First-principles data

According to r2SCAN meta-GGA, zirconium vanadate (ZrV2O7) (R-3m, No. 166) has a total spin moment of 0.00 μB/formula unit.
According to r2SCAN meta-GGA, olivine-type Ca2SnS4 has a total spin moment of 0.00 μB/formula unit.
At the DFT (PBEsol) level, the Rh-Cu compound RhCu (P-6m2, No. 187) (remark: doubtful) shows a total spin moment of 0.25 μB/formula unit.
According to r2SCAN meta-GGA, lithium tetrafluoroaluminate (LiAlF4) (Cmcm, No. 63) has a total spin moment of 0.00 μB/formula unit.
According to DFT (PBEsol), the Fe-Ni compound Fe3Ni2 (C2/m, No. 12) has a total spin moment of 9.09 μB/formula unit.
According to DFT (PBE), CrCuSeTe (P3m1, No. 156) has a total spin moment of 3.04 μB/formula unit.
At the DFT (PBE) level, potassium gold manganese sulfide (KAuMnS2) (I-4m2, No. 119) (remark: not the ground state) shows a total spin moment of 5.0 μB/formula unit.
According to r2SCAN meta-GGA, ZnGeP2O7 (P3, No. 143) has a total spin moment of 0.00 μB/formula unit.
At the r2SCAN meta-GGA level, manganese oxide (Mn4O5) (I4/m, No. 87) shows a total spin moment of 0.00 μB/formula unit.
At the r2SCAN+U level, Cs2Cu2Si8O19 (P21/m, No. 11) shows a total spin moment of 0.00 μB/formula unit.
According to WC, FeCo3PdNi3 (P-4m2) (remark: another spin order may be lower) has a total spin moment of 9.72 μB/formula unit.
At the HSEsol level, NaCl-type magnesium polonide shows a total spin moment of 0.00 μB/formula unit.